Calculated properties

Task: estimate the HSEsol result for rock-salt yttrium nitride.
Answer: magnetic moment per formula unit 0.00 μB

Q: What does r²SCAN give for MgSiAs₂ (magnesium silicon arsenide) (space group P4̄2c, No. 112)?
A: The magnetic moment per formula unit is 0.00 μB.

Task: estimate the r²SCAN result for Ge₃WN₆ (space group P2₁, No. 4).
Answer: magnetic moment per formula unit 0.00 μB

Task: estimate the r²SCAN result for L10 NiPt (space group P4/mmm).
Answer: magnetic moment per formula unit 1.27 μB